First-principles data

At the r²SCAN with HSE06 band edges level, F replacing S (FS) in monoclinic Cu2 Hg1 S3 Se1 Sn1 (Cm) (site 2a at 0.89 0 0.77, in the growth that favours it most) (remark: further charges may be stable) shows a ΔH_f (E_F = E_VBM + E_g/2) of 0.92 eV. At the MS0 level, tetragonal Al1 Cu2 Ni2 (I4/mmm) shows a DOS within ~0.2 eV of E_F of 0.428 states/eV per atom. According to DFT (r2SCAN), monoclinic Mo1 Nb3 W1 (C2/m) has an average Bader volume of Nb of 15.9 Å3, an average Bader volume of W of 19.4 Å3 and an average Bader volume of Mo of 17.9 Å3. According to r²SCAN+rVV10, monoclinic Ag2 S3 Sn1 Te1 Zn1 (Cm) has an energy above hull (E_hull) of 80 meV/atom, a cohesive energy per atom of 3.29 eV/atom, a theoretical density of 5.30 g/cm3 and an E_form (SOC) of -0.386 eV/atom. According to PBEsol+DMFT, monoclinic F3 Ni1 O1 (C2/m) (-0.8% uniaxial strain along [010]) has a calculated energy band gap of 1.6 eV. At the r²SCAN+rVV10 and r²SCAN level, CsLuS2 (R-3m) shows a main Raman peak position of 219 cm^-1, a % of total integrated Raman intensity in the dominant peak of 86, an absolute Raman scattering efficiency of the strongest line of 98 ×10⁻⁹ per cm per sr, a Raman scattering efficiency dS/dΩ summed over all modes of 110 ×10⁻⁹ per cm per sr and a mean optical dielectric constant of 4.77. At the DFT (r2SCAN) level, cubic Cu1 Ir1 Mg1 Nb1 (F-43m) shows a cohesive energy with SOC of 4.87 eV/atom. According to r²SCAN+rVV10, trigonal I7 La3 Po1 (P3m1) has a calculated minimum direct band gap of 2.52 eV and a calculated band gap with SOC of 2.09 eV. At the hybrid DFT (HSE06) level, a Cl monovacancy (VCl) in triclinic Au1 Cl1 O3 Se1 (P-1) (site 2i at 0.27 0.2 0.43) (remark: further charges may be stable) shows a (+1/0) level relative to the valence band maximum of 0.80 eV and a donor ionization energy (+1/0) of 1.95 eV. At the DFT (r2SCAN) level, monoclinic Ir1 Sc2 Si3 (Cm) shows an average Bader charge of Sc of 1.55 e, an average Bader charge of Ir of -2.31 e and an average Bader charge of Si of -0.26 e. At the r²SCAN+rVV10 level, Sr2Pt4SnBi3 (P-4m2) shows an imaginary dielectric function ε_2 (interband only) at 0.5 eV of 66, an imaginary dielectric function ε_2 (interband only) at 0.75 eV of 43, an imaginary dielectric function ε_2 (interband only) at 1 eV of 22, an imaginary dielectric function ε_2 (interband only) at 1.25 eV of 18, an imaginary dielectric function ε_2 (interband only) at 1.5 eV of 17 and an imaginary dielectric function ε_2 (interband only) at 2 eV of 16. At the DFT (r2SCAN) level, tetragonal Ti5 Zn3 (P4/mmm) shows a CIE L* of 80, a CIELAB a* of 3, a CIELAB b* (+ yellow, − blue) of 3 and a chroma in the CIE L*a*b* colour space of 4. At the DFT (r2SCAN) level, trigonal Mg1 O8 Si2 Sr3 (P-3m1) shows a number of electrons in occupied 3p states per Si atom of 0.9, an occupied Si 3p band center relative to the valence band maximum of -3.51 eV, a number of electrons in occupied 2p states per O atom of 5.3 and an occupied O 2p band center relative to the valence band maximum of -2.04 eV. According to r²SCAN with HSE06 band edges, interstitial Cu in Be2PN3 (Cmc21) has a (+3/+2) level relative to the valence band maximum of 0.27 eV, a (+3/+2) level's depth below the conduction band minimum of 6.06 eV, a (+2/+1) level relative to the valence band maximum of 1.12 eV and a (+2/+1) level's depth below the conduction band minimum of 5.20 eV. At the HSE06+SOC level, Si0.0625Ge0.9375/Si0.4375Ge0.5625 on Si0.25Ge0.75(110) shows a conduction band step from Si0.0625Ge0.9375 to Si0.4375Ge0.5625 of -0.099 eV, a valence band step from Si0.4375Ge0.5625 to Si0.0625Ge0.9375 of 0.328 eV, a calculated E_g(Si0.0625Ge0.9375) of 0.729 eV and a calculated E_g(Si0.4375Ge0.5625) of 0.958 eV. According to r²SCAN+rVV10, monoclinic Cs2 Ga2 S3 Te1 (Cm) has a volume of 33 Å³/atom. According to DFT (r2SCAN), monoclinic K1 N3 O11 U1 (C2/c) has a volume of 14 Å³/atom. At the hybrid DFT (HSE06) level, tetragonal Co1 Ga2 Sr1 Zn1 (P4/mmm) (remark: doubtful: it includes the strain energy of another functional's geometry) shows an E_f of -0.2 eV/atom. According to DFT (r2SCAN), tetragonal Ni1 Pd3 Zn12 (P4/mmm) has an elastic shear modulus of 40.3 GPa, a tensile modulus of 110 GPa, a Poisson's ratio of 0.36, a theoretical density of 8.91 g/cm3, a bulk modulus of 132 GPa and a universal anisotropic index of 3.0. According to TASK, monoclinic Al6 Mo2 Nb1 Pt2 (Cm) has a DOS within ~0.4 eV of E_F of 0.560 states/eV per atom. According to hybrid DFT (HSE06), the C-Cu pair (C_O–Cu_i) in alpha-quartz SiO2 (P3_221) has a net spin moment at charge +2 of 1 Bohr magnetons, a net spin moment at charge 0 of 1 Bohr magnetons and a net spin moment at charge -1 of 0 Bohr magnetons. At the DFT (LDA) level, tetragonal Pt2 Sn1 U2 (P4/mbm) (remark: doubtful: it includes the strain energy of another functional's geometry) shows an E_f of -0.4 eV/atom. According to MS2, monoclinic Mo4 O15 Y2 (P2_1/c) has an E_f of -2.4 eV/atom. At the optB88-vdW level, rhombohedral Hg2 S1 Se3 Zn2 (R3m) shows a calculated energy band gap of 0.0 eV. At the DFT (r2SCAN) level, monoclinic Ni1 Sr1 W2 (P2_1/m) shows a theoretical density of 9.41 g/cm3, a ΔE vs. competing phases of 90 meV/atom, a cohesive energy per atom of 5.53 eV/atom and a DOS(E_F) of 0.59 per eV per atom. At the DFT (r2SCAN) level, monoclinic H3 Li1 O6 Se2 (Pc) shows an rms vibrational amplitude of Se in the a direction at 298 K of 0.111 Å, an rms displacement u_rms of Se along [010] at T = 298 K of 0.104 Å, a u_rms,∥c(Se, 298 K) of 0.103 Å, an rms vibrational amplitude of O in the a direction at 298 K of 0.133 Å, an rms displacement u_rms of O along [010] at T = 298 K of 0.137 Å and a u_rms,∥c(O, 298 K) of 0.124 Å. According to DFT (r2SCAN), rhombohedral Co3 Y1 (R-3m) has an Y 4d partial density of states at the Fermi level per eV per Y atom of 0.42 and a Co 3d partial density of states at the Fermi level per eV per Co atom of 0.89. According to DFT (r2SCAN), orthorhombic Ge2 Mg1 O5 (Pnma) has an elastic shear modulus of 43 GPa and a tensile modulus of 106 GPa. According to DFT (r2SCAN), Li7Pb2 (P-3m1) has a plasma frequency of 3.71 eV, a Fermi velocity v_F (rms) of 6.62 ×10⁵ m/s, a ρ·λ of 24.7 ×10⁻¹⁶ Ω m², a minimum plasma energy ħω_p of 2.62 eV, a maximum plasma frequency of 4.15 eV and a ρ × λ (best axis) of 20.3 ×10⁻¹⁶ Ω m². According to hybrid DFT (HSE06), a random solid solution of MoTe1.267Se0.733 (P6_3/mmc) has an energy gap E_g (VBM → CB at K) of 1.45 eV. According to MACE-MPA-0 (machine-learned potential), rhombohedral C1 Ga1 Ti6 (R-3) has a softest optical mode frequency at q = 0 (negative if unstable) of 92.95 cm^-1. According to r²SCAN+rVV10 shifted to the HSE06 gap, triclinic O1 Se3 Te1 (P1) has a calculated offset of the absorption onset above the band gap of 0.08 eV, a direct-transition absorption onset at α = 10 × 10⁴ cm⁻¹ of 2.37 eV, a direct absorption coefficient at 589 nm of 0.98 per μm and a η_max of an ideal 0.5 μm thick solar cell (direct transitions only) of 19.4 %.